{"compound": "R-3m KPrTe2(0001) on F-43m GaAs(111)B, fit 2", "method": "r²SCAN+rVV10", "interfacial work of separation [J/m²]": 0.641, "smallest cross-interface atomic separation [Å]": 2.69, "interface dipole potential step ΔV [eV]": -3.23}
{"compound": "monoclinic InGa3N4(010) [wurtzite (11-20)] on a monoclinic HfSe3(10-1) substrate", "method": "r²SCAN+rVV10", "interfacial work of separation [J/m²]": 0.68, "smallest cross-interface atomic separation [Å]": 1.94, "interface dipole potential step ΔV [eV]": -0.51}